Within r2SCAN+rVV10, C$_{13}$H$_{13}$N$_{3}$OS in P2$_{1}$ is found to have a m$_{h}$* along b of 15 m₀ and a hole effective mass perpendicular to the bc plane of 28 m₀.
Hf-Al-O-N glass (cation ratio Hf:Al = 80:20, N/(N+O) = 0.46) was studied in r2SCAN with HSE06's shift (remark: a learned potential made the glass), where its computed Tauc gap equals 3.47 eV and its refractive index n at λ = 633 nm equals 2.380.
SiV$_{5}$ in R-3m was studied in GGA-PBEsol, where its compression modulus equals 194 GPa.
Within r2SCAN+rVV10, Br$_{8}$Ga$_{2}$Pt in C2/m is found to have a computed band gap of 2.2 eV.
ScAl$_{3}$(111) on top of Bi$_{2}$Se$_{3}$(0001) was studied in r2SCAN+rVV10, where its shortest distance across the interface equals 2.51 Å and its dipole potential step across the interface equals -0.45 eV.
ScNbO$_{4}$(110) on top of Ca$_{2}$Ta$_{2}$O$_{7}$(110) was studied in r2SCAN+rVV10, where its work of separation equals 1.16 J/m2, its shortest distance across the interface equals 1.99 Å and its dipole potential step across the interface equals 0.58 eV.
Within r²SCAN, As$_{2}$AuSc in P4/nmm is found to have a hyperbolic bandwidth of 0.10 eV and a mean imaginary dielectric constant ε₂ due to interband transitions at wavelengths of 800 to 2500 nm of 24.
Within r2SCAN+rVV10, C$_{16}$H$_{20}$CuN$_{4}$O$_{6}$ in P-1 is found to have a principal component of the electric field gradient at the copper site of 3.85 ×10²¹ V/m², a quadrupole asymmetry parameter for copper of 0.75, a Cu quadrupolar coupling constant C$_{Q}$ (absolute value) of 20.5 MHz and a frequency of the uppermost Cu NQR line of 11.2 MHz.